cubic As₂Ca₂O₇ in #227 by hybrid DFT (HSE06) -> unit cell volume 935.4 Å³, number of formula units Z 8, volume per atom 10.63 Å³
cubic perovskite F₃MgNa by SevenNet-0 (machine-learned potential) -> unit cell volume (5 atoms) 61.83 Å³
ZrRuNiAl in F-43m by DFT (PBEsol) -> unit cell volume (16 atoms) 233.5 Å³
Bi2MoO6 in Pca21 by DFT (r2SCAN) -> unit cell volume 501.5 Å³, number of formula units Z 4, volume per atom 13.93 Å³
orthorhombic Al₅N₄P in #44 by DFT (PBEsol) -> unit cell volume (20 atoms) 238.6 Å³
cubic lithium lutetium platinum germanide (LiLuPtGe) in #216 by hybrid DFT (HSE06) -> unit cell volume (Z = 4) 265.0 Å³, volume per atom 16.57 Å³
Li4Cd4TiAg in P4/m by DFT (r2SCAN) -> unit cell volume (10 atoms) 181.6 Å³
orthorhombic ordered TaMo₁.₅W₀.₅ in #65 by PET-OMat-S (machine-learned potential) -> unit cell volume 198.5 Å³, number of atoms in the cell 12